With r²SCAN, we obtain for AgZnPd4Ca4 (C2/m) a mean Zn–neighbor distance (4 nearest neighbors) of 2.554 Å and a mean Ag–neighbor distance (4 nearest neighbors) of 2.749 Å.